{"formula": "La2MgIr3P4", "sg": "P-4m2, no. 115", "xc": "DFT (r2SCAN)", "volume [Å³ per atom]": 17.7}
{"formula": "F-43m CuBr(110) on I-42d CuInS2(110)", "xc": "r2SCAN+rVV10", "work of separation [J/m²]": 0.80, "shortest distance across [Å]": 2.17}